Calculated properties

Crystal, Symmetry, Theory, Result
orthorhombic LaPtAl2, Cmcm, r2SCAN, field gradient Vzz (La) 17.2 ×10²¹ V/m²; field gradient's asymmetry (La) 0.97; quadrupole coupling size (La) 85.7 MHz; highest NQR line (La) 16.5 MHz; field gradient Vzz (Al) 2.52 ×10²¹ V/m²; field gradient's asymmetry (Al) 0.16
rhombohedral SrIr3Si7, R-3c, r2SCAN, field gradient Vzz (Sr) 5.29 ×10²¹ V/m²; field gradient's asymmetry (Sr) 0.00; quadrupole coupling size (Sr) 39.0 MHz; highest NQR line (Sr) 6.50 MHz
orthorhombic V6CrFe5, Immm, r2SCAN, field gradient Vzz (Cr) 0.39 ×10²¹ V/m²; field gradient's asymmetry (Cr) 0.15; quadrupole coupling size (Cr) 1.42 MHz; highest NQR line (Cr) 0.714 MHz
SrNb6Sn6, P6/mmm, r2SCAN, field gradient Vzz (Sr) -2.08 ×10²¹ V/m²; field gradient's asymmetry (Sr) 0.00; quadrupole coupling size (Sr) 15.4 MHz; highest NQR line (Sr) 2.56 MHz; field gradient Vzz (Nb) 10.6 ×10²¹ V/m²; field gradient's asymmetry (Nb) 0.89
Hf2FeGa, P4/mmm, r2SCAN, field gradient Vzz (Hf) 2.00 ×10²¹ V/m²; field gradient's asymmetry (Hf) 0.00; quadrupole coupling size (Hf) 163 MHz; highest NQR line (Hf) 35.0 MHz; field gradient Vzz (Fe) 1.42 ×10²¹ V/m²; field gradient's asymmetry (Fe) 0.00
monoclinic SrAg3Al3, P2_1/m, r2SCAN, field gradient Vzz (Sr) -2.22 ×10²¹ V/m²; field gradient's asymmetry (Sr) 0.23; quadrupole coupling size (Sr) 16.4 MHz; highest NQR line (Sr) 2.71 MHz
triclinic CrSn2V3(PO4)6, P1, r2SCAN+U, field gradient Vzz (Cr) -0.43 ×10²¹ V/m²; field gradient's asymmetry (Cr) 0.50; quadrupole coupling size (Cr) 1.57 MHz; highest NQR line (Cr) 0.817 MHz
Na3LiTh2S6, C2/m, r2SCAN, field gradient Vzz (Li) 0.021 ×10²¹ V/m²; field gradient's asymmetry (Li) 0.13; quadrupole coupling size (Li) 0.021 MHz; highest NQR line (Li) 0.010 MHz; field gradient Vzz (Th) 10.3 ×10²¹ V/m²; field gradient's asymmetry (Th) 0.10
trigonal NaCdIrCl6, P-31c, r2SCAN+rVV10, field gradient Vzz (Na) -0.145 ×10²¹ V/m²; field gradient's asymmetry (Na) 0.00; quadrupole coupling size (Na) 0.364 MHz; highest NQR line (Na) 0.182 MHz; field gradient Vzz (Cd) 3.66 ×10²¹ V/m²; field gradient's asymmetry (Cd) 0.00
trigonal BaGaPO, P3m1, r2SCAN, field gradient Vzz (Ba) 8.17 ×10²¹ V/m²; field gradient's asymmetry (Ba) 0.00; quadrupole coupling size (Ba) 46.6 MHz; highest NQR line (Ba) 23.3 MHz; field gradient Vzz (Ga) -3.87 ×10²¹ V/m²; field gradient's asymmetry (Ga) 0.00
Sc2PtSn, P4/mmm, r2SCAN, field gradient Vzz (Sc) 0.41 ×10²¹ V/m²; field gradient's asymmetry (Sc) 0.00; quadrupole coupling size (Sc) 2.20 MHz; highest NQR line (Sc) 0.472 MHz; field gradient Vzz (Sn) -15.8 ×10²¹ V/m²; field gradient's asymmetry (Sn) 0.00
LaPtInGa2, P4/nmm, r2SCAN, field gradient Vzz (La) 8.37 ×10²¹ V/m²; field gradient's asymmetry (La) 0.00; quadrupole coupling size (La) 41.7 MHz; highest NQR line (La) 8.94 MHz; field gradient Vzz (In) -9.99 ×10²¹ V/m²; field gradient's asymmetry (In) 0.00
trigonal RbKSn2Bi2, P3m1, r2SCAN+rVV10, field gradient Vzz (Rb) -2.47 ×10²¹ V/m²; field gradient's asymmetry (Rb) 0.00; quadrupole coupling size (Rb) 7.96 MHz; highest NQR line (Rb) 3.98 MHz; field gradient Vzz (K) -0.52 ×10²¹ V/m²; field gradient's asymmetry (K) 0.00
tetragonal Ti4AgIn3, I4/mmm, r2SCAN, field gradient Vzz (Ti) -0.99 ×10²¹ V/m²; field gradient's asymmetry (Ti) 0.88; quadrupole coupling size (Ti) 5.93 MHz; highest NQR line (Ti) 1.17 MHz; field gradient Vzz (Ag) -9.20 ×10²¹ V/m²; field gradient's asymmetry (Ag) 0.00
Ba4SnGe, C2/c, r2SCAN, field gradient Vzz (Sn) 14.6 ×10²¹ V/m²; field gradient's asymmetry (Sn) 0.30; field gradient Vzz (Ge) 13.6 ×10²¹ V/m²; field gradient's asymmetry (Ge) 0.11; quadrupole coupling size (Ge) 64.7 MHz; highest NQR line (Ge) 10.8 MHz
rhombohedral KAgB2Cl8, R-3, r2SCAN, field gradient Vzz (B) -0.11 ×10²¹ V/m²; field gradient's asymmetry (B) 0.00; quadrupole coupling size (B) 0.108 MHz; highest NQR line (B) 0.054 MHz